Q: What does r2SCAN+U+rVV10 give for Co3MnO8 (R-3m)?
A: The distance to the next valence band of its spin is 0.07 eV.

Q: What does r2SCAN give for AlVMoO7 (Pnma)?
A: The energy above hull is 1 meV/atom, the cohesive energy is 5.92 eV/atom and the density is 3.38 g/cm³.

Q: What does r2SCAN give for Ti2TaO2N (Amm2)?
A: The energy of formation is -2.31 eV/atom.

Task: estimate the r2SCAN+D3(BJ) result for PtI2Br2 (P2/m).
Answer: lowest optical phonon at the zone centre (negative if imaginary) 45.52 cm⁻¹